PtTeSe₄ (C2/m, no. 12), Pt-site vacancy (VPt), growth conditions most conducive to defect formation by r2SCAN+rVV10 with HSE06 band edges (remark: further charges may be stable) => formation energy with Fermi level at valence band top (charge +2) 1.54 eV, formation energy with Fermi level at valence band top (charge +1) 1.40 eV, formation energy with Fermi level at valence band top (charge 0) 0.56 eV, formation energy with Fermi level at valence band top (charge -1) 1.13 eV, formation energy with Fermi level at valence band top (charge -2) 1.28 eV, formation energy with Fermi level at valence band top (charge -4) 1.88 eV
C₂H₄K₂N₂O₅ (P2₁/c, no. 14), N-site vacancy (VN), 4e (0.26, 0.51, 0.52), μi from equilibrium with the host's decomposition phases by r2SCAN+rVV10 with HSE06 band edges => formation energy with Fermi level at valence band top (charge +1) -1.48 eV, formation energy with Fermi level at valence band top (charge 0) 0.14 eV, formation energy with Fermi level at valence band top (charge -1) 3.96 eV
Hf₃CeO₈ (P1̄, no. 2), O-site N (NO), 2i site at (0.01, 0.48, 0.12), under the growth conditions most favorable for the defect by r2SCAN with HSE06 band edges => formation energy with Fermi level at valence band top (charge +3) -1.94 eV, formation energy with Fermi level at valence band top (charge +2) -0.57 eV, formation energy with Fermi level at valence band top (charge 0) 3.19 eV, formation energy with Fermi level at valence band top (charge -1) 4.69 eV
alpha-SnSe (Pnma), F on Se's site, in the growth that favours it most by r2SCAN+rVV10 with HSE06 band edges (remark: further charges may be stable) => formation energy with Fermi level at valence band top (charge +1) 0.30 eV, formation energy with Fermi level at valence band top (charge -1) 2.23 eV
HfZr3O8 (P1), F on O's site, site 1a at 0.34 0.36 0.4, in the growth that favours it most by r2SCAN with HSE06 band edges => formation energy with Fermi level at valence band top (charge +1) -4.29 eV, formation energy with Fermi level at valence band top (charge 0) 0.64 eV, formation energy with Fermi level at valence band top (charge -1) 5.87 eV
SrCaF4 (R-3m), Ca on Sr's site, in the growth that favours it most by r2SCAN with HSE06 band edges => formation energy with Fermi level at valence band top (charge 0) -0.02 eV
SrY2O4 (Cmcm), N on O's site, site 4a at 0 0 0, in the growth that favours it most by r2SCAN with HSE06 band edges => formation energy with Fermi level at valence band top (charge 0) 1.74 eV, formation energy with Fermi level at valence band top (charge -1) 3.84 eV
InAlN2 (Pmc21), Al vacancy, in equilibrium with the phases into which the crystal would decompose by r2SCAN with HSE06 band edges => formation energy with Fermi level at valence band top (charge +3) 2.81 eV, formation energy with Fermi level at valence band top (charge +2) 3.73 eV, formation energy with Fermi level at valence band top (charge +1) 4.45 eV, formation energy with Fermi level at valence band top (charge -1) 7.85 eV, formation energy with Fermi level at valence band top (charge -2) 9.74 eV, formation energy with Fermi level at valence band top (charge -3) 12.00 eV
CdCuAgSiS₄ (I4̄, no. 82), Si-site vacancy (VSi), growth conditions most conducive to defect formation by r2SCAN with HSE06 band edges => formation energy with Fermi level at valence band top (charge +2) 2.24 eV, formation energy with Fermi level at valence band top (charge +1) 3.05 eV, formation energy with Fermi level at valence band top (charge -4) 10.13 eV
W₂Zn₂SrBa₃O₁₂ (R3m, no. 160), Sr-site vacancy (VSr), growth conditions most conducive to defect formation by r2SCAN with HSE06 band edges (remark: further charges may be stable) => formation energy with Fermi level at valence band top (charge +4) 2.23 eV, formation energy with Fermi level at valence band top (charge +2) 2.27 eV, formation energy with Fermi level at valence band top (charge +1) 3.45 eV, formation energy with Fermi level at valence band top (charge 0) 4.43 eV, formation energy with Fermi level at valence band top (charge -2) 6.03 eV
beta-WLa₂O₆ (P2₁2₁2₁, no. 19), H interstitial (Hᵢ), growth conditions most conducive to defect formation by r2SCAN with HSE06 band edges => formation energy with Fermi level at valence band top (charge +1) -2.28 eV, formation energy with Fermi level at valence band top (charge -1) 4.83 eV
Cd₄Se₃S (Pmn2₁, no. 31), Cd-site vacancy (VCd), 2a site (0, 0.16, 0), most favorable growth conditions for the defect by r2SCAN+rVV10 with HSE06 band edges (remark: further charges may be stable) => formation energy with Fermi level at valence band top (charge -2) 3.70 eV
AuKS₅ (Ibam, no. 72), H interstitial (Hᵢ), growth conditions most conducive to defect formation by r2SCAN with HSE06 band edges => formation energy with Fermi level at valence band top (charge +1) 0.39 eV, formation energy with Fermi level at valence band top (charge 0) 1.32 eV, formation energy with Fermi level at valence band top (charge -1) 2.67 eV
La₃BO₃N₂ (Pnma, no. 62), O-site F (FO), 4c position, (x, y, z) = (0.47, 0.25, 0.11), growth chemical potentials minimizing the defect's E_form by r2SCAN with HSE06 band edges (remark: further charges may be stable) => formation energy with Fermi level at valence band top (charge +1) -2.13 eV
CdCu₂GeTe₂S₂ (C2, no. 5), Cd-site vacancy (VCd), growth conditions most conducive to defect formation by r2SCAN with HSE06 band edges => formation energy with Fermi level at valence band top (charge 0) 1.59 eV, formation energy with Fermi level at valence band top (charge -1) 1.67 eV, formation energy with Fermi level at valence band top (charge -2) 1.81 eV
AgGaP2Se6 (P-31c), Cl on Se's site, in the growth that favours it most by r2SCAN+rVV10 with HSE06 band edges (remark: further charges may be stable) => formation energy with Fermi level at valence band top (charge +1) 0.17 eV, formation energy with Fermi level at valence band top (charge -1) 1.94 eV